Q: What does HISS+SOC give for V3Sb (Cmcm)?
A: The unit cell volume is 240.2 Å³ and the number of atoms in the cell is 16.

Q: What does DFT-r2SCAN give for NaMnSb (P4/nmm) (remark: not the ground state)?
A: The unit cell volume is 165.0 Å³ and the number of atoms in the cell is 6.

Q: What does DFT-r2SCAN give for CdZnTe2 (R-3m)?
A: The unit cell volume (hexagonal axes, 12 atoms) is 309.5 Å³.

Q: What does DFT-r2SCAN give for CaTlSbCl6 (P312)?
A: The unit cell volume is 292.4 Å³ and the number of formula units Z is 1.

Task: estimate the DFT-HSE06 result for ZnAg2Mn2O6 (R-3).
Answer: unit cell volume (hexagonal axes, 33 atoms) 385.3 Å³

Task: estimate the DFT-PBEsol result for BaCe4Y4 (I4/mmm).
Answer: unit cell volume (18 atoms) 542.3 Å³ and volume per atom 30.13 Å³

Q: What does rev-vdW-DF2 give for GeSb2Te4 (GST124) (R3m)?
A: The unit cell volume (hexagonal axes, Z = 3) is 655.0 Å³.

Q: What does rVV10 give for WMoSe4 (P3m1)?
A: The unit cell volume is 126.4 Å³ and the number of formula units Z is 1.

Task: estimate the AM05 result for PbCd5S6 (R3).
Answer: unit cell volume (hexagonal axes) 952.0 Å³ and number of atoms in the cell 36

Q: What does r²SCANh give for Ag3PS4 (silver thiophosphate) (I-43m)?
A: The unit cell volume is 313.8 Å³ and the number of formula units Z is 2.

Q: What does r²SCAN+rVV10 give for AgBSe2 (P-1)?
A: The unit cell volume is 192.4 Å³, the number of atoms in the cell is 8 and the volume per atom is 24.05 Å³.

Task: estimate the DFT-r2SCAN result for VMnAl2 (F-43m).
Answer: unit cell volume 203.0 Å³, number of atoms in the cell 16 and volume per atom 12.69 Å³

Task: estimate the PBE+D3(BJ) result for Mg2SO (P4/mmm).
Answer: unit cell volume 55.50 Å³ and number of atoms in the cell 4

Q: What does r²SCAN+U give for CuNi9O10 (P-1)?
A: The unit cell volume (Z = 1) is 183.6 Å³ and the volume per atom is 9.180 Å³.

Q: What does MACE-MPA-0 (machine-learned potential) give for AcOH (F-43m)?
A: The unit cell volume (Z = 4) is 206.8 Å³.

Q: What does PET-OMat-S+D3(BJ) (machine-learned potential) give for Sc6InAlN8 (R3m)?
A: The unit cell volume (hexagonal axes) is 529.8 Å³ and the number of formula units Z is 3.

Task: estimate the DFT-r2SCAN result for cesium tin(IV) iodide double perovskite.
Answer: unit cell volume (36 atoms) 1660 Å³

Task: estimate the DFT-r2SCAN result for Ce5Mg41 (I4/m).
Answer: unit cell volume (Z = 2) 2259 Å³

Task: estimate the DFT-r2SCAN result for K2CaZnF6 (Fm-3m).
Answer: unit cell volume (Z = 4) 602.8 Å³

Task: estimate the DFT-HSE06 result for Tl2GeS3 (P-1).
Answer: unit cell volume (12 atoms) 352.4 Å³ and volume per atom 29.37 Å³

Q: What does MACE-MPA-0 (machine-learned potential) give for ScTaO4 (scandium tantalate) (C2/m)?
A: The unit cell volume (24 atoms) is 337.0 Å³.

Task: estimate the DFT-r2SCAN result for Pd5In4 (I4/mmm).
Answer: unit cell volume 308.7 Å³, number of formula units Z 2 and volume per atom 17.15 Å³

Q: What does PET-MAD-S 1.6 (machine-learned potential) give for Fr2NbSeICl4 (I4mm)?
A: The unit cell volume is 614.6 Å³, the number of formula units Z is 2 and the volume per atom is 34.14 Å³.

Q: What does DFT-r2SCAN give for CoNi3As4 (P63/mmc)?
A: The unit cell volume (16 atoms) is 223.0 Å³.